DFT results

We ran r²SCAN on H<sub>2</sub>MnRh in R-3m and found that its unit cell volume (hexagonal axes) is 101.0 Å³ and its number of atoms in the cell is 12.
When BaBiIn<sub>2</sub> in Cmcm is calculated with r2SCAN+rVV10, the unit cell volume is 541.6 Å³, the number of formula units Z is 4 and the volume per atom is 33.85 Å³.
When AsNiSc in P-62m is calculated with r²SCAN, the unit cell volume (Z = 3) is 136.6 Å³.
When Al<sub>5</sub>Co<sub>2</sub>Ir<sub>2</sub>Pd in C2/m is calculated with PBEsol, the unit cell volume is 257.1 Å³ and the number of atoms in the cell is 20.